formula & system & functional & lowest optical phonon at the zone centre (negative if imaginary) [cm⁻¹] \\
\hline
NaNbCl$_{6}$ & freestanding sheet, +3% in-plane biaxial strain & DFT (PBEsol) & 19.04 \\